Computed values

Within PBEsol+SOC, In4Fe (space group Im-3m, No. 229) (remark: another spin order may be lower) is found to have a magnetic moment per formula unit of 1.82 μB.
YPd3Si2 (space group Imma) was studied in r²SCAN, where its magnetic moment per formula unit equals 0.00 μB.
VMn2BiO7 (space group Cm, No. 8) was studied in LAK (remark: another spin order may be lower), where its net moment equals 8.00 μB/formula unit.
Within r²SCAN, GaAuV6 (space group C2/m, No. 12) is found to have a net moment per formula unit of 0.57 μB.
Within r²SCAN, gamma-V2NaO5 is found to have a total spin moment per formula unit of 0.00 μB.
Within r²SCAN, SnInHf4C2 (space group P-6m2, No. 187) is found to have a net magnetic moment of 0.00 μB/formula unit.
Cu2SBr (space group I-42d) was studied in r²SCAN, where its net moment equals 0.00 μB per formula unit.
Ta8W7Au6 (space group Fmmm) was studied in r²SCAN, where its magnetic moment equals 0.00 μB/formula unit.
Within GGA-PBE, K3CrF7 (space group P4/mbm) (remark: another spin order may be lower) is found to have a magnetic moment of 2.00 μB per formula unit.
Within LDA, PtFe2B2 (space group P4/mbm, No. 127) (remark: another spin order may be lower) is found to have a magnetic moment of 3.10 μB per formula unit.
Within r2SCAN+D4, Bi2RhTh2 (space group Pn-3m, No. 224) is found to have a net moment per formula unit of 0.00 μB.
Within GGA-PBEsol, SnFe6 (space group C2/m, No. 12) (remark: another spin order may be lower) is found to have a total spin moment of 13.17 μB/formula unit.
Within r²SCAN, Co4YB4 (space group P42/n, No. 86) is found to have a magnetic moment per formula unit of 0.00 μB.
Within HSE, Pd3Cu3V2 (space group Fmmm, No. 69) (remark: another spin order may be lower) is found to have a net moment of 5.55 μB/formula unit.
Within BEEF-vdW, Ni2Co4Ir (space group R3m, No. 160) (remark: another spin order may be lower) is found to have a magnetic moment per formula unit of 8.16 μB.
Within r²SCAN, RhMg2H4 (space group Immm, No. 71) is found to have a total magnetic moment of 0.00 μB per formula unit.
PaYLiS4 (space group Imma, No. 74) was studied in r2SCAN+rVV10, where its net moment equals 1.00 μB per formula unit.
Within r2SCAN+D4, HfNF (space group R-3m, No. 166) is found to have a net magnetic moment of 0.00 μB/formula unit.
CdBeAs4 (space group Pc, No. 7) was studied in r2SCAN+rVV10, where its total spin moment equals 0.00 μB per formula unit.
MnCaCl6 (space group C2, No. 5) was studied in r²SCAN, where its magnetic moment equals 3.00 μB/formula unit.
TcReTi2 (space group Fm-3m, No. 225) was studied in r²SCAN, where its total spin moment equals 0.00 μB per formula unit.
Within r²SCAN, Mn4Fe8Ru2Si4Bi5 (space group Cmmm, No. 65) is found to have a magnetic moment of 35.69 μB per formula unit.
Bi3TlLi2F16 (space group P-4, No. 81) was studied in r²SCAN, where its net moment per formula unit equals 0.00 μB.
Ga4NiNd (space group Cmcm, No. 63) was studied in r²SCAN (remark: 4f moments left out), where its total spin moment equals 0.00 μB per formula unit.
Within PBE0, Ti3GeC2 (space group P63/mmc, No. 194) is found to have a magnetic moment of 0.00 μB per formula unit.
KAsSeS (space group Cm, No. 8) was studied in r²SCAN, where its net moment per formula unit equals 0.00 μB.
VMnO3F3 (space group P1, No. 1) was studied in GGA-PBEsol, where its net magnetic moment per formula unit equals 0.00 μB.
WAl2Te4 (space group P422, No. 89) was studied in r2SCAN+rVV10, where its magnetic moment equals 0.00 μB/formula unit.
Be2MgP2 (space group P-3m1, No. 164) was studied in LAK, where its total spin moment equals 0.00 μB per formula unit.
Within r²SCAN, ZrAu (space group P4/mmm) is found to have a net magnetic moment of 0.00 μB per formula unit.
Within GGA-PBE, B20 MnSi is found to have a magnetic moment of 0.98 μB/formula unit.
Within GGA-PBE, CuNi3 (space group Cmmm, No. 65) is found to have a net moment per formula unit of 1.52 μB.